Crystal & Space group & System & Functional & Remark & Result \\
\hline
LiRh(SO4)2 & C2/m & - & r2SCAN & - & calculated minimum direct energy gap 1.78 eV \\
Ca2IrSi & #160 & - & PBEsol + SOC & - & electron-phonon coupling parameter λep 0.60; relative contribution of the three lowest phonon branches to λ 67 %; Tc 1.6 K; superconducting Tc from anisotropic theory 2.5 K; Tc^McMillan 1.9 K; Tc (Allen-Dynes) 2.0 K \\
K3Rb3S2Se3Te & #146 & uniaxial [1-100] strain of +1.5%, laterally clamped & HSE06 & without LO-TO splitting & maximum zone-center phonon frequency (no LO-TO splitting) 372 1/cm \\
Ba3H6In2O18P6 & #148 & - & r2SCAN & - & density of states effective mass for electrons 1.0 m_0; effective DOS Nc (T = 300 K) 2.5e+19 cm^-3; E_CB2 − E_CB1 0.40 eV; effective mass of holes 4.4 m_0; mdh* 3.4 m_0; effective density of states in the valence band at 300 K 1.6e+20 cm^-3 \\
As2In6PSb3 & #156 & - & r2SCAN & - & lowest ω_opt(Γ) (< 0 if imaginary) 24.88 1/cm; average κL at 300 K 9.942 W/mK; lattice thermal conductivity κ⊥ (normal to c) at 300 K 10.99 W/mK; average κL at 300 K (isotopically pure) 9.977 W/mK \\
CaGeO5Si & #15 & antimony at the germanium position & r²SCAN with HSE06 band edges & - & ZPL (h⁺ capture at q = -1) 4.26 eV; relaxation energy E_rel (hole capture, initial charge -1) 1.56 eV; average phonon energy for hole capture in charge state -1 64 meV; lower bound on the Huang–Rhys factor S for hole capture in charge state -1 24.3; PL peak position for radiative hole capture by the -1 charge state 2.69 eV \\
Al2Te4V & #164 & - & r²SCAN+rVV10 & - & ΔEf -0.56 eV atom⁻¹ \\
molybdenum mononitride (MoN) & #156 & tungsten at the molybdenum position, site fraction 1/18 & r²SCAN+rVV10 & - & substitution energy 0.38 eV \\
I5Li3Tl2 & #12 & - & r2SCAN & - & CBM effective mass 0.58 m_0 \\
AuBa2CaO6 & #225 & - & r2SCAN & - & unscreened plasma frequency 1.28 eV; vF,rms 1.03 ×10⁵ m/s; ρλ 32.8 ×10⁻¹⁶ Ω m²; current spin polarisation P -100 % \\
ordered Ta0.5Nb0.5Au & #35 & - & r2SCAN & - & unscreened plasma frequency 5.96 eV; vF,rms 6.02 ×10⁵ m/s; ρλ 9.07 ×10⁻¹⁶ Ω m²; minimum plasma frequency 4.90 eV; ωp,max 6.65 eV; ρλ product along the best axis 6.71 ×10⁻¹⁶ Ω m² \\
2H-molybdenum disulphide & #194 & silver at the molybdenum position & r²SCAN+rVV10 with HSE06 band edges & - & E_ZPL (electron capture, initial charge 0) 0.85 eV; lattice relaxation energy for electron capture by the 0 charge state 0.05 eV; luminescence peak if a centre of charge 0 captures an electron radiatively 0.80 eV; emission linewidth at 300 K for electron capture by the 0 charge state 0.12 eV \\